{"compound": "double perovskite NbCoSr2O6", "space_group": "Fm-3m", "method": "r2SCAN+U, harmonic", "high-to-low edge ratio of the lowest vibrational band gap in r2SCAN with a Hubbard U correction (1 if no gap exists)": 1.14, "r2SCAN+U ZPE [meV/atom]": 64.6, "phonon entropy at 298 K calculated with r²SCAN+U [J/(mol K)]": 202}